Ag5BiSe4 [C2/m] | r²SCAN | closest Ag–Se contact distance 2.56 Å | closest Bi–Se contact distance 2.94 Å
Sc2RuPdC [P4/mmm] | r²SCAN | imaginary dielectric function ε2 (interband only) at 0.5 eV 55 | imaginary dielectric function ε2 (interband only) at 0.75 eV 28 | imaginary dielectric function ε2 (interband only) at 1 eV 17 | imaginary dielectric function ε2 (interband only) at 1.25 eV 21 | imaginary dielectric function ε2 (interband only) at 1.5 eV 15 | imaginary dielectric function ε2 (interband only) at 2 eV 9.4
ZnGeSb [P-3m1] | HSE06 | calculated Eg 0.00 eV
ScZrMnNi3 [R3m] | r²SCAN | unscreened Drude plasma energy 3.59 eV | lowest principal unscreened plasma frequency 3.40 eV | ħω of the lowest plasmon 14.97 eV | Q_LSP (−ε′/ε″) at 633 nm 0.14 | fraction of incident sunlight absorbed by an opaque specimen 39 % | daylight transmittance of a 10 nm film 20 %
LiLuNiGe [F-43m] | LDA | calculated Eg 0.67 eV
Sc8Rh [I4/mmm] | r²SCAN | imaginary dielectric function ε2 (interband only) at 3 eV 8.5 | imaginary dielectric function ε2 (interband only) at 5 eV 5.5
SrCuScSe3 [Cmcm], temperature: 300 K | r²SCAN | κL ∥ a (within one 100 nm grain) 2.6 W m⁻¹ K⁻¹ | b-axis lattice thermal conductivity of a single 100 nm grain 0.93 W m⁻¹ K⁻¹ | c-axis κph within one 100 nm crystallite 1.4 W m⁻¹ K⁻¹
K2LiInAs2 [Cmce], temperature: 300 K | r2SCAN+rVV10 | median group velocity of heat-carrying phonons along the direction of highest thermal conductivity 1.7 km/s | median relaxation time of heat-carrying phonons along the highest-κ direction 11 ps
RbMnOsO6 [P312] | r²SCAN | Bader partial charge averaged over Rb sites 0.92 e | Bader partial charge averaged over Mn sites 1.99 e | Bader partial charge averaged over Os sites 2.73 e | Bader partial charge averaged over O sites -0.94 e
Al8SbAs7 [F-43m], electrons | r2SCAN+SOC | maximum power factor divided by relaxation time at room temperature with a Seebeck coefficient magnitude of at least 100 μV/K 2.0 ×10¹⁰ W/(m K² s) | maximum power factor divided by relaxation time at 600 K with a Seebeck coefficient magnitude of at least 100 μV/K 11 ×10¹⁰ W/(m K² s) | maximum power factor divided by relaxation time at 900 K with a Seebeck coefficient magnitude of at least 100 μV/K 39 ×10¹⁰ W/(m K² s)
c-BN (110) grown on copper (110) | r2SCAN+rVV10 (remark: this method missed its lab check) | static dielectric constant κ of the film's parent bulk crystal perpendicular to the interface 6.94 | bulk ε∞ of the film material along the surface normal 4.47
Sn2B2O7 [C2/m], (11-1) surface | r²SCAN | surface energy γ 0.81 J m-2
4H-SiC [P63mc], W on C's site, site 2b at 1/3 2/3 0.44, in the growth that favours it most | r2SCAN with HSE06 band edges (remark: further charges may be stable) | formation energy E_f of the defect with charge +3 for a Fermi level at the top of the valence band 5.57 eV | formation energy E_f of the defect with charge +2 for a Fermi level at the top of the valence band 6.29 eV | formation energy E_f of the defect with charge +1 for a Fermi level at the top of the valence band 7.60 eV | formation energy E_f of the defect with charge 0 for a Fermi level at the top of the valence band 9.48 eV | formation energy E_f of the defect with charge -1 for a Fermi level at the top of the valence band 12.48 eV | formation energy E_f of the defect with charge -2 for a Fermi level at the top of the valence band 15.81 eV
AgBi2S3Cl [P2_1/m], holes | HSE06+SOC | maximum S²σ/τ at room temperature 36 ×10¹⁰ W/(m K² s) | maximum S²σ/τ at 600 K 71 ×10¹⁰ W/(m K² s) | maximum S²σ/τ at 900 K 94 ×10¹⁰ W/(m K² s)
MgCdZn2Te4 [I-42m], point defect F(Te), under the most favorable growth conditions for the defect | r2SCAN+rVV10 with HSE06 band edges | defect formation energy at mid-gap 2.21 eV
Ag2CdSiSe4 [I-42m] | LDA | Voigt–Reuss–Hill shear modulus 12.45 GPa | Young's modulus (Voigt–Reuss–Hill average) 35.13 GPa | elastic stiffness c11 75.88 GPa | elastic stiffness c12 60.77 GPa | elastic stiffness c13 59.80 GPa
Ce2Mn2C3 [C2/m] | r²SCAN | Bader partial charge averaged over Ce sites 1.50 e | Bader partial charge averaged over Mn sites 0.79 e | Bader partial charge averaged over C sites -1.52 e
AgCo(SeO4)2 [C2/m] | r2SCAN+U shifted to the HSE06 gap | calculated offset of the absorption onset above the band gap 0.22 eV | absorption threshold for vertical transitions at α = 10 μm⁻¹ 1.31 eV | direct-transition absorption coefficient α(589 nm) 14 per μm | η_max of an ideal 0.5 μm thick solar cell (direct transitions only) 25.4 %
CuGe2SiP4 [I-42m] | r²SCAN | Ge quadrupolar coupling magnitude 3.80 MHz | frequency of the uppermost Ge NQR line 0.634 MHz | Si-site Vzz 0.36 ×10²¹ V/m² | Si quadrupolar asymmetry parameter ηQ 0.00 | P-site Vzz -6.53 ×10²¹ V/m² | P quadrupolar asymmetry parameter ηQ 0.24
Cu2GaBSe4 [I-4] | GW (G₀W₀@r2SCAN) | calculated minimum direct band gap 1.745 eV
tungsten carbide (10-10) grown on Zr5Al3C (0001), lattice match 3 | r2SCAN+rVV10 | ideal work of separation (W_sep) 4.37 J m-2 | shortest film–substrate distance 2.03 Å | ΔΦ (WC relative to Zr5Al3C) 1.38 eV
strontium lutetium oxide [Pnma], point defect Zr(Lu), crystallographic site 4c, frac. coords. [0.08, 0.25, 0.89] | DD-RSH-CAM (remark: further charges may be stable) | (+1/0) defect level above the top of the valence band 6.16 eV | (+1/0) defect level below the bottom of the conduction band 0.62 eV
Ni5PdSn2 [I4/mmm] | PBEsol | volume per atom 13.1 Å^3/atom
Hf3Te2 [I4/mmm], -0.75% biaxial strain in the (001) plane | HSE06+D3(BJ) | minimum optical phonon frequency ω_min at the Γ point (imaginary modes negative) 71.29 cm⁻¹
C4H20B4Cl2N2O6 [P-1] | rVV10 | volume per atom 9.4 Å^3/atom
ScTiGa [P4/nmm] | r²SCAN | imaginary dielectric function ε2 (interband only) at 0.5 eV 26 | imaginary dielectric function ε2 (interband only) at 0.75 eV 28 | imaginary dielectric function ε2 (interband only) at 1 eV 34 | imaginary dielectric function ε2 (interband only) at 1.25 eV 35 | imaginary dielectric function ε2 (interband only) at 1.5 eV 34 | imaginary dielectric function ε2 (interband only) at 2 eV 14
NaBa2Cu3O6 [Fmmm] | r²SCAN | largest sphere-integrated spin magnetic moment 0.59 μ_B | relative energy of the lowest-lying non-altermagnetic spin structure (lowest altermagnet taken as zero) -16 meV per magnetic atom
niobium gallium carbide MAX phase [P6_3/mmc] | PBEsol | calculated density 7.844 g/cc | mean nearest-neighbour (NN) spacing 2.329 Å | lattice parameter a 3.117 Å | unit-cell edge length c 13.47 Å | average distance from the Ga site to its 12 nearest neighbors 2.962 Å [expt.: density 7.73 g/cm³, a = 3.131 Å (Cr2AlC type)]
CrRh4Ga3 [R-3m] | r²SCAN (remark: metallic, and in good metals electrons carry most of the heat) | Pugh's ratio B/G 2.42 | speed of sound (longitudinal) 5.58 km/s | shear sound velocity 2.88 km/s | Debye velocity 3.23 km/s | θ_Debye 403 K | κ_min 1.1 W m⁻¹ K⁻¹
Sr2Mg2Pd [C2/c] | r²SCAN | E_form -0.28 eV/atom
Ba2MnZn2As2O2 [I4/mmm] | r²SCAN | vib. free energy (50 K) 31 meV per atom | vib. free energy (100 K) 27 meV per atom | vib. free energy (200 K) 7 meV per atom | vib. free energy (298 K) -24 meV per atom | vib. free energy (600 K) -160 meV per atom | vib. free energy (1000 K) -400 meV per atom
BaAg5 (11-21) grown on hexagonal gallium nitride (11-20) | r2SCAN+rVV10 (remark: this method failed a lab check: work of separation) | ideal work of separation (W_sep) 1.35 J m-2